{"formula": "WRh₃", "sg": "Pmmn, #59", "xc": "DFT (r2SCAN)", "ΔE_f [eV/atom]": -0.27}
{"formula": "ZnAlBS₄", "sg": "I4̄, #82", "case": "at T = 300 K", "xc": "DFT (r2SCAN)", "median phonon MFP for thermal transport [nm]": 200, "median v_g (heat carriers) [km/s]": 3.5, "median phonon lifetime (heat-carrying modes) [ps]": 55}
{"formula": "Cu₂AsPO₇", "sg": "Cm, #8", "xc": "r²SCAN+U", "Neel temperature [K]": 33, "magnetic transition temperature (MFA) [K]": 54, "paramagnetic Curie temperature θ_p [K]": -48, "magnon bandwidth W [meV]": 30, "maximum spin-wave velocity [km/s]": 16, "magnon velocity (minimum) [km/s]": 1.3}
{"formula": "GaTeF", "sg": "Pm", "xc": "r²SCAN+rVV10", "average electron effective mass [m₀]": 0.37}
{"formula": "CuMg₃₀MnO₃₂", "sg": "P4/mmm, #123", "xc": "r²SCAN+U shifted to the HSE06 gap", "calculated energy difference ΔE (absorption onset minus band gap) [eV]": 0.03, "optical absorption edge at 10 μm⁻¹ (direct transitions only) [eV]": 2.23, "absorption coefficient at 589 nm from direct transitions [per μm]": 0.00, "theoretical maximum power conversion efficiency of a 0.5 μm thick solar cell from direct absorption [%]": 5.8}
{"formula": "Y₆Ge₂Te₃S", "sg": "C2/m, #12", "xc": "r²SCAN+rVV10", "stiffness coefficient c44 [GPa]": 73.3, "stiffness coefficient c55 [GPa]": 40.4, "stiffness coefficient c66 [GPa]": 34.8, "stiffness coefficient c15 [GPa]": 17.9, "stiffness coefficient c25 [GPa]": -9.9, "stiffness coefficient c35 [GPa]": -8.7}
{"formula": "HfSiO4", "sg": "I41/amd", "case": "La on Hf's site next to Si on Hf's site", "xc": "hybrid DFT (HSE06)", "binding energy (positive means attraction) for E_F at midgap [eV]": 0.34, "binding energy (positive means attraction) for E_F at the CBM [eV]": -0.32, "binding energy (positive means attraction) for neutral pair from neutral constituents [eV]": 0.89}
{"formula": "U₂NpN₆", "sg": "C2/m, #12", "case": "Mössbauer signal from 237Np nuclei", "xc": "DFT (r2SCAN)", "isomer shift (IS) at the Np site relative to NpAl₂ [mm/s]": -40}
{"formula": "CrAgAl₂", "sg": "P4/mmm, #123", "xc": "DFT (r2SCAN)", "maximum sphere-projected spin moment [Bohr magnetons]": 2.48}
{"formula": "TaMoSSe₃", "sg": "P3m1, #156", "xc": "r²SCAN+D3(BJ)", "remark": "without LO-TO splitting", "highest phonon wavenumber at q = 0 (without LO–TO splitting) [cm-1]": 424}
{"formula": "monoclinic HfO₂", "sg": "P2₁/c, #14", "case": "C replacing O adjacent to interstitial Cu", "xc": "hybrid DFT (HSE06)", "remark": "C_O–Cu_i(+7) may not be converged; the host may rearrange around C_O(+6); C_O(+6) may not be converged; a level of C_O–Cu_i may be missing", "binding energy (positive means attraction) for C_O⁶⁺ + Cuᵢ¹⁺ → (C_O–Cuᵢ)⁷⁺ [eV]": -0.36}
{"formula": "Cr5Se8", "sg": "C2/m", "xc": "DFT (r2SCAN)", "modulus of elasticity in shear [GPa]": 24.9, "elastic modulus (E) [GPa]": 62.4, "Poisson's ratio σ": 0.25, "density [g/cm3]": 4.96, "bulk modulus (K) [GPa]": 40.4, "universal anisotropy factor A_U": 0.42}